DFT results

formula; symmetry; method; result
KHCl2; I4/mcm; r²SCAN+rVV10; "energy above hull 0.0 meV/atom; cohesive energy 2.97 eV/atom; density 2.04 g/cm³"
C15H10N4O2; P-1; r²SCAN+rVV10; "energy above hull 254 meV/atom; cohesive energy 5.36 eV/atom; density 1.54 g/cm³"
KSc(SeO3)2; Pnma; r2SCAN; "energy above hull 0.0 meV/atom; cohesive energy 4.60 eV/atom; density 3.67 g/cm³"
Li4BaAs2; R-3m; r2SCAN; "energy above hull 0.0 meV/atom; cohesive energy 3.00 eV/atom; density 3.61 g/cm³"
ordered MgSnAs0.5P1.5; C2; r²SCAN+rVV10; "energy above hull 2 meV/atom; cohesive energy 3.44 eV/atom; density 3.71 g/cm³; formation energy with spin-orbit coupling -0.401 eV/atom"
AgV3O8; C2/m; r2SCAN; "energy above hull 70 meV/atom; cohesive energy 5.46 eV/atom; density 3.86 g/cm³"
Na8GeAs4; Fd-3m; r2SCAN; "energy above hull 0.0 meV/atom; cohesive energy 2.39 eV/atom; density 2.85 g/cm³"
Lu2Mo3O12; P-421m; r2SCAN; "energy above hull 13 meV/atom; cohesive energy 6.20 eV/atom; density 5.00 g/cm³"